According to r²SCANh, Cs₂CuNbSe₄ [Fddd] (on the r2SCAN+rVV10 structure) has a theoretical minimum direct energy gap of 2.87 eV.
At the r2SCAN level, CaTi(SO₄)₃ [R3c] shows a theoretical minimum direct energy gap of 2.82 eV.